DFT results

tetragonal La2YSn [P4/mmm] by r2SCAN => mean Bader atomic volume of lanthanum 29.1 Å³, mean Bader atomic volume of yttrium 22.2 Å³, mean Bader atomic volume of tin 42.4 Å³
hexagonal Ti3Ni2In3 [P-62m] by r2SCAN => mean Bader atomic volume of titanium 11.4 Å³, mean Bader atomic volume of nickel 17.2 Å³, mean Bader atomic volume of indium 21.7 Å³
monoclinic LaCoGa [P21/c] by r2SCAN => mean Bader atomic volume of lanthanum 23.3 Å³, mean Bader atomic volume of cobalt 17.2 Å³, mean Bader atomic volume of gallium 21.6 Å³
orthorhombic La2Zr2O7 [Cmc21] by r2SCAN => mean Bader atomic volume of lanthanum 19.4 Å³, mean Bader atomic volume of zirconium 10.1 Å³, mean Bader atomic volume of oxygen 14.9 Å³
tetragonal TiPdAl5 [P4/mmm] by r2SCAN => mean Bader atomic volume of titanium 12.3 Å³, mean Bader atomic volume of palladium 32.4 Å³, mean Bader atomic volume of aluminum 13.8 Å³
monoclinic TiP2O7 [P21/c] by r2SCAN => mean Bader atomic volume of titanium 6.7 Å³, mean Bader atomic volume of phosphorus 2.8 Å³, mean Bader atomic volume of oxygen 16.1 Å³
monoclinic PbNiSi2O6 [C2/c] by r2SCAN+U => mean Bader atomic volume of lead 19.4 Å³, mean Bader atomic volume of nickel 9.0 Å³, mean Bader atomic volume of silicon 2.8 Å³, mean Bader atomic volume of oxygen 13.9 Å³
orthorhombic AgAlTeSe [I212121] by r2SCAN+rVV10 => mean Bader atomic volume of silver 23.9 Å³, mean Bader atomic volume of aluminum 7.2 Å³, mean Bader atomic volume of tellurium 42.5 Å³, mean Bader atomic volume of selenium 35.0 Å³
monoclinic AgSe2Br [P21/c] by r2SCAN+rVV10 => mean Bader atomic volume of silver 21.0 Å³, mean Bader atomic volume of selenium 25.5 Å³, mean Bader atomic volume of bromine 33.5 Å³
LaNb2Ge2 [I4/mmm] by r2SCAN => mean Bader atomic volume of lanthanum 21.7 Å³, mean Bader atomic volume of niobium 18.3 Å³, mean Bader atomic volume of germanium 23.1 Å³
monoclinic La8NiAu2 [C2/m] by r2SCAN => mean Bader atomic volume of lanthanum 28.8 Å³, mean Bader atomic volume of nickel 29.4 Å³, mean Bader atomic volume of gold 35.3 Å³
cubic MnNiRhGa [F-43m] by r2SCAN => mean Bader atomic volume of manganese 10.3 Å³, mean Bader atomic volume of nickel 12.5 Å³, mean Bader atomic volume of rhodium 17.2 Å³, mean Bader atomic volume of gallium 11.9 Å³
orthorhombic Cu2InSn [Amm2] by r2SCAN => mean Bader atomic volume of copper 14.8 Å³, mean Bader atomic volume of indium 19.7 Å³, mean Bader atomic volume of tin 21.8 Å³
orthorhombic FeTaO4 [Cmmm] by r2SCAN+U => mean Bader atomic volume of iron 7.6 Å³, mean Bader atomic volume of tantalum 9.0 Å³, mean Bader atomic volume of oxygen 12.6 Å³
monoclinic C6H4ClIO2S [P21/c] by r2SCAN+rVV10 => mean Bader atomic volume of carbon 11.1 Å³, mean Bader atomic volume of hydrogen 6.5 Å³, mean Bader atomic volume of oxygen 17.8 Å³, mean Bader atomic volume of sulfur 6.8 Å³, mean Bader atomic volume of iodine 42.2 Å³, mean Bader atomic volume of chlorine 28.7 Å³
CsBaAs3 [C2/m] by r2SCAN+rVV10 => mean Bader atomic volume of cesium 40.4 Å³, mean Bader atomic volume of barium 28.9 Å³, mean Bader atomic volume of arsenic 34.9 Å³